First-principles data

(110) beta-NiGa surface, NiGa termination above NiGa by r2SCAN -> vacuum work function 4.83 eV
FePt3Zn2 (P4/mmm) by r2SCAN -> absolute local spin moment on Fe including SOC 3.41 μB, total spin magnetic moment with spin-orbit coupling 3.87 μB per formula unit
rhombohedral LiMgF3 (R3c) by r²SCAN shifted to the HSE06 gap -> direct absorption onset at α = 1 μm⁻¹ 10.15 eV, theoretical absorption onset relative to the band gap 0.03 eV, direct absorption onset at α = 10 μm⁻¹ 10.51 eV, direct absorption coefficient at 589 nm 0.00 per μm, photovoltaic efficiency limit of a 0.5 μm film from direct optical transitions 0.0 %
TlSe(110) (I4/mcm)/AlInAs2(100) (P-4m2) [zincblende (110)] heterostructure by r²SCAN+rVV10 with HSE06 band edges -> valence band offset ΔEv (positive if lower in AlInAs2) -0.200 eV, conduction band offset ΔEc (positive if lower in AlInAs2) -1.08 eV